DFT results

We ran r2SCAN + spin-orbit coupling on Hg3CdTe4 (space group Pmn21) (remark: The undoped crystal's own electrons and holes change the coefficient by 10 μV/K or more up to 10¹⁹ per cm³ at 300 K, up to 10¹⁹ at 600 K and up to 10²⁰ at 900 K, and the second set's often at heavier doping and lower temperature too. Those values, of which some even have their sign reversed, hang on the gap, and on giving electrons and holes the same relaxation time. r2SCAN can close a real gap) and found that its undoped thermopower at room temperature with ∇T along a is -71 μV K⁻¹, its undoped thermopower at 600 K with ∇T along a is -68 μV K⁻¹, its undoped thermopower at 900 K with ∇T along a is -66 μV K⁻¹, its b-axis Seebeck coefficient αb (undoped, T = 300 K) is -70 μV K⁻¹, its b-axis Seebeck coefficient αb (undoped, T = 600 K) is -68 μV K⁻¹ and its b-axis Seebeck coefficient αb (undoped, T = 900 K) is -64 μV K⁻¹.
We ran r2SCAN+D4 on a neutral Cd-site vacancy (V_Cd) (site 6 of 6) in Cd6 S1 Se2 Te3 (space group Cm, no. 8) (36-atom supercell, referenced to the pure elements) (remark: doubtful: it includes the strain energy of another functional's geometry) and found that its formation energy is 3.23 eV.
When C1 Se2 V2 (space group R3̄m, no. 166) is calculated with r2SCAN+rVV10, the Im ε_inter at ħω = 3 eV is 15 and the Im ε_inter at ħω = 5 eV is 7.1.
When PrHBrCl (space group R3m) is calculated with r2SCAN+rVV10, the CBM effective mass is 1.50 m_e.